Formula & Space group & Method & Lowest optical phonon at the zone centre (negative if imaginary) [cm⁻¹] \\
\hline
NaTlCdS2 & C2/m & PBEsol & 31.25 \\